Calculated properties

Within r2SCAN, BaCaGaF7 (P2/c) (at 300 K) is found to have a lattice thermal conductivity along the a axis within a single 100 nm grain of 1.2 W m⁻¹ K⁻¹, a κ_L ∥ b (within one 100 nm grain) of 1.1 W m⁻¹ K⁻¹ and a c-axis κ_ph within one 100 nm crystallite of 1.0 W m⁻¹ K⁻¹.

Within r2SCAN+rVV10, monoclinic Ba2GeAs2 (P21/c) (temp. 600 K) is found to have a lattice thermal conductivity along the a axis within a single 100 nm grain of 0.73 W m⁻¹ K⁻¹, a κ_L ∥ b (within one 100 nm grain) of 0.81 W m⁻¹ K⁻¹ and a c-axis κ_ph within one 100 nm crystallite of 0.79 W m⁻¹ K⁻¹.